Simulation summary

compound, theory, remark, result
a-Hf₀.₄₈Ti₀.₂₂Al₀.₁₅La₀.₁₅O₁.₈₅, r²SCAN with HSE06's shift, a learned potential made the glass, calculated Tauc band gap 4.483 eV; real part of the refractive index at 633 nm 2.090
"a-SiZrOxNy (Si:Zr = 83:17, O:N = 25:75)", r²SCAN with HSE06's shift, a learned potential made the glass, calculated Tauc band gap 3.398 eV; real part of the refractive index at 633 nm 2.071
amorphous Ta72Hf22Zr6 oxide, r²SCAN with HSE06's shift, a learned potential made the glass, calculated Tauc band gap 4.784 eV; real part of the refractive index at 633 nm 2.084
a-B₀.₅₄Al₀.₂₆Ca₀.₂O₁.₄, r²SCAN with HSE06's shift, a learned potential made the glass, calculated Tauc band gap 6.869 eV; real part of the refractive index at 633 nm 1.584
amorphous Ta55Hf45 oxide, r²SCAN with HSE06's shift, a learned potential made the glass, calculated Tauc band gap 4.85 eV; real part of the refractive index at 633 nm 2.087
"a-HfLuOxNy (Hf:Lu = 87:13, O:N = 69:31)", r²SCAN with HSE06's shift, a learned potential made the glass, calculated Tauc band gap 3.588 eV; real part of the refractive index at 633 nm 2.314
a-Si₀.₅₃Li₀.₂₉Al₀.₁₈O₁.₄₇₅, r²SCAN with HSE06's shift, a learned potential made the glass, calculated Tauc band gap 6.641 eV; real part of the refractive index at 633 nm 1.536
"a-SiCaOxNy (Si:Ca = 58:42, O:N = 63:37)", r²SCAN with HSE06's shift, a learned potential made the glass, calculated Tauc band gap 5.119 eV; real part of the refractive index at 633 nm 1.794
amorphous Si88Mg12 oxynitride with 59% N, r²SCAN with HSE06's shift, a learned potential made the glass, calculated Tauc band gap 5.021 eV; real part of the refractive index at 633 nm 1.837
a-Ge₀.₀₈As₀.₂₈Te₀.₄Se₀.₂₄, r²SCAN with HSE06's shift, "a learned potential made the glass; this method failed a lab check: Tauc gap, between like materials", calculated Tauc band gap 0.944 eV
a-Ge₀.₃₅Si₀.₂₆Se₀.₃₉, r²SCAN with HSE06's shift, "a learned potential made the glass; this method failed a lab check: Tauc gap, between like materials", calculated Tauc band gap 0.913 eV
a-Ge₀.₅₅Ti₀.₄₅O₂, r²SCAN with HSE06's shift, a learned potential made the glass, calculated Tauc band gap 4.303 eV; real part of the refractive index at 633 nm 1.945
a-Hf₀.₄₈Si₀.₃₅Al₀.₁₇O₁.₉₁₅, r²SCAN with HSE06's shift, a learned potential made the glass, calculated Tauc band gap 5.853 eV; real part of the refractive index at 633 nm 1.813
a-Nb₀.₅₈Zr₀.₄₂O₂.₂₉, r²SCAN with HSE06's shift, a learned potential made the glass, calculated Tauc band gap 4.329 eV; real part of the refractive index at 633 nm 2.177
amorphous Sn39Hf21In20Mg20 oxide, r²SCAN with HSE06's shift, a learned potential made the glass, calculated Tauc band gap 3.085 eV; real part of the refractive index at 633 nm 2.025
amorphous As20Ge16Te35Se29, r²SCAN with HSE06's shift, "a learned potential made the glass; this method failed a lab check: Tauc gap, between like materials", calculated Tauc band gap 0.901 eV
a-Si₀.₆₉Mg₀.₂₁Al₀.₁O₁.₇₄, r²SCAN with HSE06's shift, a learned potential made the glass, calculated Tauc band gap 6.483 eV; real part of the refractive index at 633 nm 1.533